Calculated properties

compound; symmetry; case; functional; remark; result
F6MnTl; P-1, #2; -; r2SCAN+U; -; largest spin moment within a sphere 3.29 μB
Pt2Rh3W3; Pmmm, #47; -; r²SCAN; -; "width of hyperbolic range 0.00 eV; mean interband ε2 from 800 to 2500 nm 76"
YbCoIn5; P4/mmm; -; r²SCAN; -; "permittivity at 633 nm (ε1) -8.3; permittivity at 633 nm (ε2) 36"
calcium magnesium silicide; Pnma, #62; (100) slab; r2SCAN+rVV10; -; surface ionization energy 2.15 eV
RhTaO4; I41md; -; r²SCAN; -; "percent change of axes for 1 percent of volume (a) 0.35; percent change of axes for 1 percent of volume (c) 0.30"
Ag2S6Sc2Zr; P-31m, #162; -; r²SCAN; -; "electron density of states mass 1.5 m_e; effective density of conduction states at 300 K 4.8e+19 per cm³; distance to the next conduction band 0.33 eV; hole mass 0.58 m_e; hole density of states mass 3.3 m_e; effective density of valence states at 300 K 1.5e+20 per cm³"
Ni3Ru5; Im-3m, #229; -; PET-OMat-S (machine-learned potential); without LO-TO splitting; highest zone-center phonon frequency 260 cm⁻¹
Cu2HgS2SiTe2; C2, #5; -; r2SCAN+rVV10; -; "density 6.10 g/cm³; energy above competing phases 69 meV/atom; cohesive energy 3.40 eV/atom"
Ba2Pt4Sn3Sr; P-4m2, #115; -; r²SCAN; -; "colour CIELAB (L*) 73; colour CIELAB (a*) 12; colour CIELAB (b*) 9; colour CIELAB (C*) 15"
SiZnZr4; P4/mcc, #124; -; r²SCAN; -; states at the Fermi level 0.97 per eV per atom
Be2CdPbSe6Sn2; Pm, #6; -; M11; -; theoretical band gap 4.49 eV
NbRhSb; F-43m; (100) surface, ending in half a plane of Rh over NbSb; r²SCAN; -; tensile surface stress averaged over directions 1.3 N/m
AgCuSc; P4/nmm, #129; -; r²SCAN; -; resistivity times mean free path along worst axis 28.0 ×10⁻¹⁶ Ω m²
BaGa2MgSi; Imm2, #44; -; r²SCAN; -; "states at the Fermi level per eV per atom of its element (Ba 5d) 0.18; states at the Fermi level per eV per atom of its element (Ga 4s) 0.043; states at the Fermi level per eV per atom of its element (Ga 4p) 0.21; states at the Fermi level per eV per atom of its element (Si 3p) 0.19"
ordered Ga0.25Al0.75N; Pmn21, #31; electrons in the conduction band; r2SCAN+SOC; -; "Seebeck coefficient at 900 K (doping 1e+18 per cm³) -481 μV/K; Seebeck coefficient at 900 K (doping 1e+19 per cm³) -286 μV/K; Seebeck coefficient at 900 K (doping 1e+20 per cm³) -117 μV/K"
CuO8TmW2; P2/c, #13; -; r²SCAN; -; "vibrational free energy (50 K) 67 meV/atom; vibrational free energy (100 K) 64 meV/atom; vibrational free energy (200 K) 53 meV/atom; vibrational free energy (298 K) 34 meV/atom; vibrational free energy (600 K) -59 meV/atom; vibrational free energy (1000 K) -238 meV/atom"